Simulation summary

At the r2SCAN level, AuCuSc2 in Fm-3m shows a net magnetic moment of 0.00 μB per formula unit.

At the r2SCAN level, Hf3Ir3Ti2 in P63/mcm (remark: the magnetic order is undecided) shows a net magnetic moment of 0.00 μB per formula unit.